First-principles data

gadolinium scandium oxide (Gd3ScO) in Pm-3m by HISS (remark: not the ground state) → elastic stiffness c44 60.09 GPa, largest local spin magnetic moment μ_spin 7.262 μ_B, Hill-averaged Poisson ratio 0.243, polycrystalline longitudinal sound velocity 4.264 km/s, transverse elastic wave velocity in the polycrystal 2.485 km/s, Debye temperature (elastic) 281.7 K
strontium tin fluoride (SrSnF6) in R-3 by SevenNet-l3i5 (machine-learned potential) → elastic stiffness c44 18.56 GPa, Hill-averaged Poisson ratio 0.100, polycrystalline longitudinal sound velocity 2.692 km/s, transverse elastic wave velocity in the polycrystal 1.794 km/s, Debye temperature (elastic) 214.4 K
Be2PbS3 in P-3m1 by PET-OMat-S (machine-learned potential) → elastic stiffness c44 32.27 GPa, Hill-averaged Poisson ratio 0.326, polycrystalline longitudinal sound velocity 4.753 km/s, transverse elastic wave velocity in the polycrystal 2.414 km/s, Debye temperature (elastic) 317.2 K
Ru-Mo-Ni-Al compound Ru2MoNiAl4 in P4mm by PET-OMat-S (machine-learned potential) → elastic stiffness c44 111.5 GPa, Hill-averaged Poisson ratio 0.301, polycrystalline longitudinal sound velocity 6.330 km/s, transverse elastic wave velocity in the polycrystal 3.377 km/s, Debye temperature (elastic) 470.0 K
YRu2SiP in I4mm by MACE-MPA-0 (machine-learned potential) → elastic stiffness c44 64.97 GPa, Hill-averaged Poisson ratio 0.266, polycrystalline longitudinal sound velocity 5.838 km/s, transverse elastic wave velocity in the polycrystal 3.294 km/s, Debye temperature (elastic) 429.6 K
potassium yttrium iron oxide (KY2FeO6) in R-3 by DFT (PBEsol) → elastic stiffness c44 31.99 GPa, largest local spin magnetic moment μ_spin 2.193 μ_B, Hill-averaged Poisson ratio 0.249, polycrystalline longitudinal sound velocity 5.254 km/s, transverse elastic wave velocity in the polycrystal 3.038 km/s, Debye temperature (elastic) 418.9 K
scandium rhodium nickel boride (ScRh2NiB) in P4/mmm by MACE-MPA-0 (machine-learned potential) → elastic stiffness c44 40.06 GPa, Hill-averaged Poisson ratio 0.338, polycrystalline longitudinal sound velocity 5.719 km/s, transverse elastic wave velocity in the polycrystal 2.828 km/s, Debye temperature (elastic) 399.1 K
Ca-Pd-Bi compound CaPdBi in F-43m by DFT (PBEsol) → elastic stiffness c44 20.71 GPa, Hill-averaged Poisson ratio 0.328, polycrystalline longitudinal sound velocity 3.547 km/s, transverse elastic wave velocity in the polycrystal 1.795 km/s, Debye temperature (elastic) 204.9 K